formula & symmetry & method & result \\
\hline
BiCa2O6P & No. 36 & r2SCAN meta-GGA & volume of the unit cell 565.3 Å³; number of atoms in the cell 40 \\
strontium calcium germanide SrCaGe4 & No. 71 & r2SCAN meta-GGA & unit cell volume 295.2 Å³; number of atoms in the cell 12 \\
sodium thallium tantalum selenide Na3Tl2TaSe6 & No. 12 & r²SCAN+rVV10 & unit-cell volume (24 atoms) 589.7 Å³; volume per atom 24.57 Å³ \\
Th-Co-Sn compound ThCo2Sn2 & No. 129 & r2SCAN meta-GGA & cell volume V (10 atoms) 197.3 Å³ \\
BrFORa2 & No. 156 & r²SCAN+rVV10 & unit cell volume 142.2 Å³; number of formula units Z 1 \\
calcium cerium zirconium oxide CaCe2ZrO6 & No. 148 & DFT (PBEsol) & conventional cell volume (hexagonal axes) 438.1 Å³; number of atoms in the cell 30 \\
Y-Cu compound YCu & No. 221 & DFT (PBE) & volume of the conventional unit cell (2 atoms) 42.21 Å³; volume per atom 21.10 Å³ \\
hafnium cobalt silicide HfCo2Si2 & No. 139 & DFT (PBE) & volume of the conventional unit cell (10 atoms) 133.8 Å³ \\
As3GaIn4Sb2 & No. 160 & r²SCAN+rVV10 & unit cell volume (hexagonal axes, 30 atoms) 887.9 Å³ \\
gold indium selenide AuInSe2 & No. 140 & CHGNet 0.3.0 (machine-learned potential) & unit cell volume (Z = 4) 385.8 Å³ \\
Nb2S4Se2W & No. 8 & BEEF-vdW & conventional cell volume 384.0 Å³; number of formula units Z 2 \\
barium strontium zirconium oxide BaSrZr2O6 & No. 123 & SevenNet-0+D3(BJ) (machine-learned potential) & cell volume V 148.5 Å³; number of atoms in the cell 10 \\